First-principles data

With PET-OMAD-S (machine-learned potential), we obtain for HfAgGe2 [P4/nmm] a cell volume of 138.4 Å³ and a number of formula units Z of 2. With vdW-DF3-opt2, we obtain for orthorhombic ZnGeN2 [Pna21] a unit cell volume of 183.8 Å³ and a number of atoms in the cell of 16. Calculations on sphalerite-type cadmium telluride with PET-OMAD-S (machine-learned potential) yield a unit cell volume (Z = 4) of 274.1 Å³ and a volume per atom of 34.27 Å³. With PBEsol, we obtain for HfTiW4 [F-43m] a conventional cell volume of 417.8 Å³, a number of formula units Z of 4 and a volume per atom of 17.41 Å³. With PBEsol, we obtain for AuCu4In3 [Pmm2] a conventional cell volume (8 atoms) of 141.9 Å³. With PBE, we obtain for PrAlO2S [P4/mmm] a unit cell volume of 69.51 Å³, a number of formula units Z of 1 and a volume per atom of 13.90 Å³. With PET-MAD-S 1.6 (machine-learned potential), we obtain for Ga4N3As [P3m1] a cell volume (Z = 1) of 109.5 Å³. Calculations on Nb8V [I4/mmm] with SevenNet-0 (machine-learned potential) yield a unit cell volume of 321.4 Å³ and a number of formula units Z of 2. Calculations on niobium indium carbide [P-3m1] with r2SCAN yield a unit cell volume (8 atoms) of 129.3 Å³. Calculations on Ag3Ru4 [R-3m] with vdW-DF2 yield a cell volume V (hexagonal axes) of 358.3 Å³ and a number of formula units Z of 3. With PBEsol, we obtain for LiNbFePb [F-43m] a volume of the unit cell of 235.0 Å³ and a number of atoms in the cell of 16. With HSE06+D3, we obtain for Cs2CdPb [Cmcm] a volume of the unit cell of 703.4 Å³ and a number of formula units Z of 4. Calculations on Na2HfWO6 [R-3] with r2SCAN yield a unit-cell volume (hexagonal axes) of 359.2 Å³ and a number of atoms in the cell of 30. Calculations on La2GaAl2Ge [Amm2] with r2SCAN yield a volume of the unit cell of 289.7 Å³ and a number of formula units Z of 2. With r2SCAN, we obtain for Sr2P [R-3m] a unit cell volume (hexagonal axes, 9 atoms) of 374.0 Å³. With r2SCAN+rVV10, we obtain for Y4C2I5 [C2/m] a cell volume (Z = 2) of 624.6 Å³. With MACE-MPA-0+D3(BJ) (machine-learned potential), we obtain for PbTiF6 [Fm-3m] a unit cell volume (32 atoms) of 665.3 Å³. Calculations on Sn3TeSe3 [P21/m] with r2SCAN+rVV10 yield a cell volume V (Z = 2) of 412.7 Å³ and a volume per atom of 29.48 Å³. With rev-vdW-DF2, we obtain for Se2S [C2] a unit cell volume (6 atoms) of 147.1 Å³. With PBE+U, we obtain for Li6Ti2CrF18 [P-3m1] a cell volume V (27 atoms) of 298.6 Å³. Calculations on Sc3Co3Al2Te [P4/nmm] with PBEsol yield a unit cell volume (Z = 2) of 299.9 Å³. With PBEsol, we obtain for CaAuZn2Si [I4mm] a volume of the unit cell (Z = 2) of 182.9 Å³ and a volume per atom of 18.29 Å³. Calculations on HfTa2N [P4/nmm] with r2SCAN yield a volume of the unit cell of 120.9 Å³ and a number of atoms in the cell of 8. With r2SCAN+U+rVV10, we obtain for post-perovskite manganese sesquioxide a conventional cell volume of 188.4 Å³ and a number of formula units Z of 4. With PBEsol, we obtain for AgLaSn [P63/mmc] a unit-cell volume of 155.4 Å³ and a number of formula units Z of 2. With r2SCAN, we obtain for InAl2GaN2Sb2 [Pm] a unit cell volume of 157.4 Å³ and a number of formula units Z of 1. With r2SCAN+D3, we obtain for clathrate-I Ba4Au3Ge20 a unit cell volume (Z = 2) of 1253 Å³. With r2SCAN, we obtain for Na2LiH2At [I4/mmm] a unit-cell volume of 223.9 Å³, a number of atoms in the cell of 12 and a volume per atom of 18.66 Å³. With GFN1-xTB (tight binding), we obtain for MoRh8 [I4/mmm] a volume of the conventional unit cell of 266.9 Å³ and a number of formula units Z of 2. Calculations on BaCa3O4 [P63/mmc] with r2SCAN yield a cell volume V of 253.6 Å³ and a number of formula units Z of 2. Calculations on MgCu2Ga [I-4m2] with PBEsol yield a volume of the conventional unit cell of 110.9 Å³ and a number of atoms in the cell of 8. With r2SCAN, we obtain for Be3SiB2 [P-4m2] a cell volume V of 51.36 Å³ and a number of atoms in the cell of 6.